DFT results

r²SCAN+U gives trigonal CrMoO₃ in P3̄, no. 147 a cell volume V of 324.0 Å³ and a number of formula units Z of 6.
r2SCAN predicts that Ru4Ga in I4/m has a unit-cell volume (10 atoms) of 137.1 Å³.
PBE+D3(BJ) gives trigonal Re₂S₃Se in P3m1, no. 156 a volume of the conventional unit cell of 103.9 Å³, a number of atoms in the cell of 6 and a volume per atom of 17.32 Å³.
PET-MAD-S 1.6 (machine-learned potential) gives Th2Ga in I4/mcm a conventional cell volume (12 atoms) of 327.9 Å³.
r2SCAN gives tetragonal TiCo₄Ge₃ in I4/mmm, no. 139 (remark: doubtful) a unit cell volume of 195.0 Å³ and a number of formula units Z of 2.
r²SCAN+U gives tetragonal K₃CoO₄ in I4̄2m, no. 121 a cell volume (Z = 2) of 288.0 Å³ and a volume per atom of 18.00 Å³.
PBE gives SnZnTe2 in I4/mcm a volume of the unit cell of 468.4 Å³, a number of atoms in the cell of 16 and a volume per atom of 29.27 Å³.
r2SCAN predicts that rhombohedral CdTl₄P₄S in R3m, no. 160 has a unit cell volume (hexagonal axes) of 818.1 Å³ and a number of formula units Z of 3.
r2SCAN predicts that LiErO2 in I4/mcm has a unit-cell volume of 160.0 Å³ and a number of formula units Z of 4.
rSCAN gives rhombohedral TaW₂N₃ in R32, no. 155 a volume of the conventional unit cell (hexagonal axes) of 185.9 Å³ and a number of formula units Z of 3.
PBEsol predicts that tetragonal Ga₄AlP₄As in I4̄m2, no. 119 has a volume of the conventional unit cell of 413.4 Å³ and a number of atoms in the cell of 20.
r²SCAN+rVV10 predicts that La4In4TeI in P-6m2 has a conventional cell volume (10 atoms) of 320.1 Å³.
r2SCAN predicts that Sc2NbFe9 in R-3m has a unit cell volume (hexagonal axes, 36 atoms) of 498.2 Å³.
r2SCAN predicts that Cd4Si2O7F2 in P21/c has a volume of the conventional unit cell (60 atoms) of 784.2 Å³.
r2SCAN predicts that trigonal CaMgMnN₂ in P3̄m1, no. 164 has a unit-cell volume (Z = 2) of 128.7 Å³ and a volume per atom of 12.87 Å³.
PBEsol predicts that orthorhombic In₅GaAl₂P₆Sb₂ in Fmm2, no. 42 has a cell volume V of 1622 Å³ and a number of formula units Z of 4.